Computed values

Heusler Ru<sub>2</sub>MnGa (Fm-3m) by MS2 (remark: in its own antiferromagnetic order) → net magnetic moment 0.00 μB/formula unit
cubic lanthanum manganese oxide by HSE06 → net magnetic moment 4.0 μB/formula unit
Fe2P2O7 (P21/c) by LDA (remark: other calculations of this phase find no net moment) → net magnetic moment 8.00 μB/formula unit
MnNi3 (Pm-3m) by RPBE → net magnetic moment 4.48 μB/formula unit
Al2Te3 (Cc) by r2SCAN → net magnetic moment 0.00 μB/formula unit
Mn<sub>2</sub>YBiO<sub>6</sub> (R3) by LDA → net magnetic moment 7.90 μB/formula unit
PbBi8Ge7Se20 (P3m1) by r2SCAN+rVV10 → net magnetic moment 0.00 μB/formula unit
Na<sub>4</sub>IrGe (P4/nmm) by r2SCAN → net magnetic moment 0.00 μB/formula unit
Rb3Pd2H3 (I4/mmm) by r2SCAN → net magnetic moment 0.00 μB/formula unit
TaCoOs (P63/mmc) by r2SCAN → net magnetic moment 0.00 μB/formula unit
CoFe (Pm-3m) by WC → net magnetic moment 4.51 μB/formula unit
K4SrCr3O12 (P-3) by HSE06 → net magnetic moment 0.00 μB/formula unit
La<sub>3</sub>NiBi<sub>4</sub>Te<sub>2</sub> (P4/nmm) by r2SCAN → net magnetic moment 0.00 μB/formula unit
ZrIrP (P-6m2) by r2SCAN → net magnetic moment 0.00 μB/formula unit
HfNiGe (F-43m) by r2SCAN+rVV10 → net magnetic moment 0.00 μB/formula unit
Fr<sub>2</sub>NbTe<sub>3</sub>O<sub>12</sub> (R-3m) by r2SCAN → net magnetic moment 0.00 μB/formula unit